DFT results

monoclinic In2B [P2_1/m, no. 11] was studied in PBEsol, where its volume per atom equals 20 Å³/atom. Ni3Pt2Cu [C2/m] was studied in r2SCAN, where its volume per atom equals 12 Å³/atom.